Simulation summary

Compound	Symmetry	Method	Result
Nb5C2	C2/c	r²SCAN	E_above_hull 89 meV per atom; cohesive energy per atom 7.19 eV per atom; D(EF) 0.55 per eV per atom; unrenormalized Sommerfeld coefficient γ0 9.10 mJ/(mol K²); density 7.83 g/cc
hexagonal Lu5Sn3O	P6_3/mcm	r²SCAN	E_above_hull 26 meV per atom; cohesive energy per atom 5.11 eV per atom; D(EF) 0.31 per eV per atom; unrenormalized Sommerfeld coefficient γ0 6.48 mJ/(mol K²); density 10.29 g/cc; spin-orbit-corrected formation energy per atom -1.299 eV per atom
tetragonal ScMg5	P4/mmm	r²SCAN	E_above_hull 5 meV per atom; cohesive energy per atom 2.11 eV per atom; D(EF) 0.47 per eV per atom; unrenormalized Sommerfeld coefficient γ0 6.66 mJ/(mol K²); density 2.02 g/cc
MnCrN2	P63/mmc	r²SCAN	E_above_hull 230 meV per atom; cohesive energy per atom 4.57 eV per atom; D(EF) 0.24 per eV per atom; unrenormalized Sommerfeld coefficient γ0 2.24 mJ/(mol K²); density 6.30 g/cc
ScRuSn	I4/mmm	r²SCAN	E_above_hull 0.0 meV per atom; cohesive energy per atom 5.19 eV per atom; D(EF) 0.27 per eV per atom; unrenormalized Sommerfeld coefficient γ0 1.89 mJ/(mol K²); density 7.20 g/cc; spin-orbit-corrected formation energy per atom -0.657 eV per atom
tetragonal Ca2ZnGa7	P-4m2	r²SCAN	E_above_hull 1 meV per atom; cohesive energy per atom 2.98 eV per atom; D(EF) 0.21 per eV per atom; unrenormalized Sommerfeld coefficient γ0 4.9 mJ/(mol K²); density 5.41 g/cc
BaCu2Ag	R-3m	r²SCAN	E_above_hull 87 meV per atom; cohesive energy per atom 3.22 eV per atom; D(EF) 0.41 per eV per atom; unrenormalized Sommerfeld coefficient γ0 3.88 mJ/(mol K²); density 6.58 g/cc
monoclinic K3Na2AgF9	C2/m	r²SCAN	E_above_hull 37 meV per atom; cohesive energy per atom 3.38 eV per atom; D(EF) 0.49 per eV per atom; unrenormalized Sommerfeld coefficient γ0 17.5 mJ/(mol K²); density 3.19 g/cc
tetragonal Y5Fe2Zn	I4/mcm	r²SCAN	E_above_hull 91 meV per atom; cohesive energy per atom 3.94 eV per atom; D(EF) 0.76 per eV per atom; unrenormalized Sommerfeld coefficient γ0 14.24 mJ/(mol K²); density 5.15 g/cc
rhombohedral MnGe2Se4	R-3m	r2SCAN+rVV10	E_above_hull 32 meV per atom; cohesive energy per atom 3.63 eV per atom; D(EF) 0.26 per eV per atom; unrenormalized Sommerfeld coefficient γ0 4.20 mJ/(mol K²); density 5.62 g/cc
hexagonal CaVGe3	P6_3/mmc	r²SCAN	E_above_hull 69 meV per atom; cohesive energy per atom 4.08 eV per atom; D(EF) 0.38 per eV per atom; unrenormalized Sommerfeld coefficient γ0 4.45 mJ/(mol K²); density 5.50 g/cc
tetragonal ZrNiGa2	I4mm	r²SCAN	E_above_hull 13 meV per atom; cohesive energy per atom 4.63 eV per atom; D(EF) 0.37 per eV per atom; unrenormalized Sommerfeld coefficient γ0 3.48 mJ/(mol K²); density 7.87 g/cc
CaY3Bi4	P2/c	r2SCAN+rVV10	E_above_hull 31 meV per atom; cohesive energy per atom 4.24 eV per atom; D(EF) 0.31 per eV per atom; unrenormalized Sommerfeld coefficient γ0 5.84 mJ/(mol K²); density 7.48 g/cc; spin-orbit-corrected formation energy per atom -1.065 eV per atom
orthorhombic NbAuGaAl	Pmmm	r²SCAN	E_above_hull 35 meV per atom; cohesive energy per atom 4.45 eV per atom; D(EF) 0.22 per eV per atom; unrenormalized Sommerfeld coefficient γ0 2.08 mJ/(mol K²); density 9.94 g/cc; spin-orbit-corrected formation energy per atom -0.396 eV per atom
SrInSn2	P4/mmm	r²SCAN	E_above_hull 135 meV per atom; cohesive energy per atom 3.02 eV per atom; D(EF) 0.45 per eV per atom; unrenormalized Sommerfeld coefficient γ0 4.28 mJ/(mol K²); density 6.18 g/cc; spin-orbit-corrected formation energy per atom -0.341 eV per atom
tetragonal MnIr3	I4/mmm	r²SCAN	E_above_hull 12 meV per atom; cohesive energy per atom 6.39 eV per atom; D(EF) 0.87 per eV per atom; unrenormalized Sommerfeld coefficient γ0 8.24 mJ/(mol K²); density 18.82 g/cc; spin-orbit-corrected formation energy per atom -0.247 eV per atom
NaLi3U2Se6	C2/m	r²SCAN	E_above_hull 42 meV per atom; cohesive energy per atom 4.16 eV per atom; D(EF) 0.34 per eV per atom; unrenormalized Sommerfeld coefficient γ0 9.6 mJ/(mol K²); density 5.80 g/cc; spin-orbit-corrected formation energy per atom -1.500 eV per atom
monoclinic BaAu2Bi2	P2_1/m	r2SCAN+rVV10	E_above_hull 0.0 meV per atom; cohesive energy per atom 3.56 eV per atom; D(EF) 0.32 per eV per atom; unrenormalized Sommerfeld coefficient γ0 3.80 mJ/(mol K²); density 11.13 g/cc; spin-orbit-corrected formation energy per atom -0.544 eV per atom
hexagonal Zr5AgIn3	P6_3/mcm	r²SCAN	E_above_hull 30 meV per atom; cohesive energy per atom 4.59 eV per atom; D(EF) 0.94 per eV per atom; unrenormalized Sommerfeld coefficient γ0 19.89 mJ/(mol K²); density 7.64 g/cc
monoclinic Sc2FeGe2	C2/m	r²SCAN	E_above_hull 38 meV per atom; cohesive energy per atom 4.77 eV per atom; D(EF) 0.39 per eV per atom; unrenormalized Sommerfeld coefficient γ0 4.65 mJ/(mol K²); density 5.53 g/cc
Rh5CuGa4	P4/mmm	r²SCAN	E_above_hull 42 meV per atom; cohesive energy per atom 4.86 eV per atom; D(EF) 0.30 per eV per atom; unrenormalized Sommerfeld coefficient γ0 7.0 mJ/(mol K²); density 10.66 g/cc
MgAg9Ga2	P4/mmm	r²SCAN	E_above_hull 25 meV per atom; cohesive energy per atom 2.80 eV per atom; D(EF) 0.28 per eV per atom; unrenormalized Sommerfeld coefficient γ0 7.8 mJ/(mol K²); density 9.18 g/cc
orthorhombic CrCoRh2	Pmmm	r²SCAN	E_above_hull 62 meV per atom; cohesive energy per atom 4.83 eV per atom; D(EF) 0.80 per eV per atom; unrenormalized Sommerfeld coefficient γ0 7.56 mJ/(mol K²); density 10.04 g/cc
tetragonal ordered Ti2Ga0.5Al2.5	P4/m	r²SCAN	E_above_hull 11 meV per atom; cohesive energy per atom 4.42 eV per atom; D(EF) 0.56 per eV per atom; unrenormalized Sommerfeld coefficient γ0 6.60 mJ/(mol K²); density 4.14 g/cc
GdRh2In	P4/mmm	r²SCAN	E_above_hull 0.0 meV per atom; cohesive energy per atom 5.09 eV per atom; D(EF) 0.18 per eV per atom; unrenormalized Sommerfeld coefficient γ0 1.68 mJ/(mol K²); density 10.95 g/cc
CrMnAu2	I-4m2	r²SCAN	E_above_hull 9 meV per atom; cohesive energy per atom 3.63 eV per atom; D(EF) 0.37 per eV per atom; unrenormalized Sommerfeld coefficient γ0 3.44 mJ/(mol K²); density 12.88 g/cc; spin-orbit-corrected formation energy per atom -0.259 eV per atom
orthorhombic LaCoGe2	Cmcm	r²SCAN	E_above_hull 0.0 meV per atom; cohesive energy per atom 4.76 eV per atom; D(EF) 0.34 per eV per atom; unrenormalized Sommerfeld coefficient γ0 3.16 mJ/(mol K²); density 7.34 g/cc
rhombohedral BiInTe2	R3m	r2SCAN+rVV10	E_above_hull 90 meV per atom; cohesive energy per atom 2.79 eV per atom; D(EF) 0.009 per eV per atom; unrenormalized Sommerfeld coefficient γ0 0.08 mJ/(mol K²); density 7.03 g/cc; spin-orbit-corrected formation energy per atom -0.199 eV per atom
tetragonal Ca2Ir4GeAs3	P-4m2	r²SCAN	E_above_hull 62 meV per atom; cohesive energy per atom 5.18 eV per atom; D(EF) 0.31 per eV per atom; unrenormalized Sommerfeld coefficient γ0 7.2 mJ/(mol K²); density 10.65 g/cc; spin-orbit-corrected formation energy per atom -0.655 eV per atom
tetragonal SrAg4Al4	I4/m	r²SCAN	E_above_hull 34 meV per atom; cohesive energy per atom 3.26 eV per atom; D(EF) 0.18 per eV per atom; unrenormalized Sommerfeld coefficient γ0 3.78 mJ/(mol K²); density 5.52 g/cc
tetragonal Ni5Pt2GaSi2	P4/mbm	r²SCAN	E_above_hull 82 meV per atom; cohesive energy per atom 5.12 eV per atom; D(EF) 0.42 per eV per atom; unrenormalized Sommerfeld coefficient γ0 9.9 mJ/(mol K²); density 11.1 g/cc; spin-orbit-corrected formation energy per atom -0.435 eV per atom
orthorhombic MnRh4Al3	Pmmm	r²SCAN	E_above_hull 9 meV per atom; cohesive energy per atom 5.49 eV per atom; D(EF) 0.20 per eV per atom; unrenormalized Sommerfeld coefficient γ0 3.68 mJ/(mol K²); density 8.48 g/cc